G0W0 from r²SCAN, before the exciton predicts that Na2Sr7O8 in P-3m1 has a theoretical QP gap Eg (G₀W₀, no e–h interaction) of 5.71 eV.
DD-r²SCANH with spin-orbit coupling predicts that YGeO2(AsO4) in P21/m has a bandgap difference (lowest direct − fundamental, DD-r2SCANH) of 0.00 eV.
r²SCAN+rVV10 gives C8H7EuO9S in P-1 a second-order elastic constant C45 of -5.5 GPa, a second-order elastic constant C46 of 0.0 GPa and a second-order elastic constant C56 of 0.4 GPa.
DFT-r2SCAN gives CdAl4P4Se in R3m (at 300 K) a median MFP of heat-carrying phonons of 45 nm, a median heat-carrier speed of 3.1 km/s and a median lifetime of heat-carrying phonons of 15 ps.